Calculated properties

Crystal  Space group  Case  Method  Remark  Result  measured
Au3TiTe4  P-43m, no. 215  -  r²SCAN  -  superconducting energy gap 0.31 meV; relative variation of the superconducting energy gap Δ 29 %; London magnetic penetration depth 110 nm; superconducting coherence length 120 nm; phonon-enhanced Sommerfeld coefficient 24 mJ/(K² mol of formula units); density of states at the Fermi level for both spins 0.72 per eV per atom  -
α-quartz SiO2  -  -  HSE  -  calculated VBM–CBM gap 7.8 eV  band gap 9.0 eV (quartz, approximate)
Al2Se3  Cc, no. 9  native aluminum interstitial (Al(i))  r2SCAN with HSE06 band edges  further charges may be stable  emission bandwidth at 300 K for hole capture by a center of charge +2 0.50 eV  -
PdAu2F8  P2_1/c, no. 14  at 300 kelvin  r²SCAN  -  κ_lat 2.0 W m-1 K-1; lattice thermal conductivity without isotope scattering 2.0 W m-1 K-1; polycrystalline lattice thermal conductivity (100 nm grain size) 1.7 W m-1 K-1; lattice thermal diffusivity 0.84 mm²/s; volumetric specific heat at constant volume 2.43 MJ/(m³ K); heat-capacity-weighted relative anharmonic linewidth (% of phonon frequency) 2.7  -
Ti5Co2NiC5  P4/mmm, no. 123  -  r²SCAN  -  mass per unit volume 5.76 g cm⁻³; energy of cohesion 6.49 eV per atom; density of states at the Fermi level 0.378 per eV per atom  -
RbLiMn2I8  P-3, no. 147  -  r2SCAN+U+rVV10  -  D(E_F) 0.60 per eV per atom  -
ZnGa2Bi2  P4/mbm  -  r²SCAN  -  size of the Ga NMR quadrupolar coupling C_Q 16.2 MHz; position of the highest-frequency peak in the gallium NQR spectrum 8.49 MHz; electric field gradient V_zz at Bi -12.3 ×10²¹ V/m²; quadrupole asymmetry parameter for bismuth 0.03; size of the Bi NMR quadrupolar coupling C_Q 125 MHz; position of the highest-frequency peak in the bismuth NQR spectrum 20.9 MHz  -
YPd3S4(110) surface  Pm-3n, no. 223  terminated by a half-occupied layer of PdS2 over Pd  r²SCAN  -  outward displacement of the outermost Pd atoms relative to the slab centre -0.29 angstrom; outward displacement of the outermost S atoms relative to the slab centre -0.17 angstrom  -
C10H10O3  P-1, no. 2  -  r2SCAN+rVV10  -  shortest H–O bond length 1.02 angstrom; shortest C–H bond length 1.08 angstrom; shortest C–O bond length 1.24 angstrom; nearest-neighbour spacing d(C–C) 1.35 angstrom  -
Ni7Fe22O40  P-1, no. 2  -  derived from the RPA on the spins' coupling (on r2SCAN+U's orbitals)  -  unsigned energy separation between parallel spin alignment and the most energetically favourable other spin arrangement (RPA) 225 meV per magnetic atom  -
Sc2AgAu3  P4mm  -  r²SCAN  metallic, and in good metals electrons carry most of the heat  electronic thermal conductivity at 300 K from the Wiedemann–Franz law (PBEsol) 69 W m-1 K-1; Pugh's ductility index (B/G) 2.46; longitudinal sound velocity v_L 3.98 km/s; transverse sound velocity 2.05 km/s; average sound velocity 2.29 km/s; Debye temperature T_D 259 K; κ_min 0.65 W m-1 K-1  -
Ba4Bi2O  I4mm, no. 107  oxygen vacancy (VO), in the growth limit that most favours this defect  r2SCAN+rVV10 with HSE06 band edges  further charges may be stable  E_f(q = +2, E_F = E_VBM) -0.94 eV; E_f(q = +1, E_F = E_VBM) -0.91 eV  -
RbHS(11-20) surface  R3m, no. 160  film 12.9 angstroms in thickness  optB86b-vdW  doubtful: it includes the strain energy of another functional's geometry  surface energy σ 0.3 J/m2  -
La2CoAlO6  R-3, no. 148  p-type carriers  r2SCAN+U+SOC  -  Seebeck coefficient (1e+18 cm⁻³ doping, 900 K) 900 uV/K; Seebeck coefficient (1e+19 cm⁻³ doping, 900 K) 702 uV/K; Seebeck coefficient (1e+20 cm⁻³ doping, 900 K) 504 uV/K; Seebeck coefficient (1e+21 cm⁻³ doping, 900 K) 306 uV/K  -
SrMg2Au2In  P-3m1, no. 164  -  r²SCAN  -  imaginary part of the interband dielectric function at 3 eV 7.4; imaginary part of the interband dielectric function at 5 eV 3.9  -
SiSe  Pnma, no. 62  -  r2SCAN+rVV10  -  mass per unit volume 4.06 g cm⁻³; formation energy with respect to competing phases 404 meV per atom; energy of cohesion 3.73 eV per atom  -